Simulation summary

## MgSe0.5625Te0.4375/MgSe0.6875Te0.3125 on GaSb(110)
HSE06+SOC results
conduction band offset Ec(second layer) − Ec(first layer): -0.122 eV
valence band offset Ev(first layer) − Ev(second layer): 0.0686 eV
computed bandgap of the first layer: 2.88 eV
computed bandgap of the second layer: 2.82 eV

## LiVP2Se6 (C2, #5)
r2SCAN+rVV10 results
energy above the convex hull: 0.0 meV atom⁻¹
E_coh per atom: 3.58 eV/atom
ρ: 4.33 g/cm3